Calculated properties

r2SCAN+U gives CoMgCaF6 [P-31c] a vibrational entropy (50 K) of 11.7 J/(mol K), a vibrational entropy (100 K) of 48.6 J/(mol K), a vibrational entropy (200 K) of 133.2 J/(mol K), a vibrational entropy (298 K) of 203.4 J/(mol K), a vibrational entropy (600 K) of 346.5 J/(mol K) and a vibrational entropy (1000 K) of 457.2 J/(mol K).

r2SCAN meta-GGA gives In3Rh4Mn [P4/mmm] an energy above hull of 0.0 meV/atom, a cohesive energy of 4.56 eV/atom, a states at Fermi level of 0.19 per eV per atom, an unenhanced Sommerfeld coefficient of 3.52 mJ/(mol K²) and a density of 10.62 g/cm³.

r2SCAN meta-GGA gives Zn5Pd3 [Cmmm] an energy above hull of 18 meV/atom, a cohesive energy of 2.93 eV/atom, a states at Fermi level of 0.33 per eV per atom, an unenhanced Sommerfeld coefficient of 6.32 mJ/(mol K²) and a density of 9.58 g/cm³.

r2SCAN+DMFT at 600 K with a fixed double counting predicts that Co3Y2P4 [Cmce] (double counting: fixed, bands: r2scan, kelvin: 600) has a magnetic ions' share of the states at the poorer edge of the gap by DMFT, taken as 0 if there is no gap or a wide band sets it of 0.00 % and an electronic heat capacity coefficient by DMFT of 23.94 mJ/(mol K²).

r2SCAN meta-GGA predicts that Pt2LaCa [Fm-3m] has an energy above hull of 59 meV/atom, a cohesive energy of 5.43 eV/atom, a states at Fermi level of 0.45 per eV per atom, an unenhanced Sommerfeld coefficient of 4.28 mJ/(mol K²), a density of 10.41 g/cm³ and a formation energy with spin-orbit coupling of -1.034 eV/atom.

r2SCAN meta-GGA gives ReMgBa2N4 [P21/m] an isochoric heat capacity (50 K) of 41.6 J/(mol K), an isochoric heat capacity (100 K) of 85.6 J/(mol K), an isochoric heat capacity (200 K) of 136.8 J/(mol K), an isochoric heat capacity (298 K) of 161.6 J/(mol K), an isochoric heat capacity (600 K) of 187.2 J/(mol K) and an isochoric heat capacity (1000 K) of 194.4 J/(mol K).

r2SCAN+rVV10 gives a-Si4N2O5 (remark: a learned potential made the glass; the cells have voids) a vibrational entropy at 300 K of 1.50 k_B per atom and a zero-point energy of 107 meV/atom.

r2SCAN meta-GGA gives SnRu5Sc6 [Immm] an energy above hull of 0.0 meV/atom, a cohesive energy of 5.54 eV/atom, a states at Fermi level of 0.31 per eV per atom, an unenhanced Sommerfeld coefficient of 8.8 mJ/(mol K²), a density of 7.21 g/cm³ and a formation energy with spin-orbit coupling of -0.630 eV/atom.

DFT (PBEsol) gives SrCaCu4Si4 [Cmmm] a mean linear thermal expansion coefficient at 300 K of 12.81 10⁻⁶/K, a mean Grüneisen parameter at 300 K of 1.621, a heat capacity at constant pressure at 300 K of 234.3 J/(mol K) and an entropy at 298.15 K of 292.9 J/(mol K).

r2SCAN+rVV10 gives Ba2Ag3Se2S2 [I4/mmm] an energy above hull of 35 meV/atom, a cohesive energy of 3.96 eV/atom, a states at Fermi level of 0.11 per eV per atom, an unenhanced Sommerfeld coefficient of 2.34 mJ/(mol K²) and a density of 6.15 g/cm³.

r2SCAN meta-GGA predicts that SnCoTi10Sb4 [I422] has an energy above hull of 12 meV/atom, a cohesive energy of 4.57 eV/atom, a states at Fermi level of 0.73 per eV per atom, an unenhanced Sommerfeld coefficient of 27.5 mJ/(mol K²), a density of 6.63 g/cm³ and a formation energy with spin-orbit coupling of -0.508 eV/atom.

r2SCAN meta-GGA predicts that VCrIr2 [P4/mmm] has an energy above hull of 18 meV/atom, a cohesive energy of 6.01 eV/atom, a states at Fermi level of 0.62 per eV per atom, an unenhanced Sommerfeld coefficient of 5.80 mJ/(mol K²), a density of 14.86 g/cm³ and a formation energy with spin-orbit coupling of -0.410 eV/atom.

r2SCAN meta-GGA predicts that SnIn2Ag [P4/mmm] has an energy above hull of 120 meV/atom, a cohesive energy of 2.66 eV/atom, a states at Fermi level of 0.36 per eV per atom, an unenhanced Sommerfeld coefficient of 3.44 mJ/(mol K²), a density of 8.03 g/cm³ and a formation energy with spin-orbit coupling of 0.072 eV/atom.

r2SCAN meta-GGA gives CrPdTe3 [R-3] an energy above hull of 91 meV/atom, a cohesive energy of 3.19 eV/atom, a states at Fermi level of 0.58 per eV per atom, an unenhanced Sommerfeld coefficient of 6.85 mJ/(mol K²), a density of 7.22 g/cm³ and a formation energy with spin-orbit coupling of -0.311 eV/atom.

r2SCAN meta-GGA predicts that Mo13CaP9 [P-6m2] has an energy above hull of 20 meV/atom, a cohesive energy of 5.19 eV/atom, a states at Fermi level of 0.53 per eV per atom, an unenhanced Sommerfeld coefficient of 28.5 mJ/(mol K²) and a density of 7.72 g/cm³.

r2SCAN meta-GGA gives CaScRh2 [P4/mmm] an energy above hull of 20 meV/atom, a cohesive energy of 4.97 eV/atom, a states at Fermi level of 0.34 per eV per atom, an unenhanced Sommerfeld coefficient of 3.20 mJ/(mol K²) and a density of 6.69 g/cm³.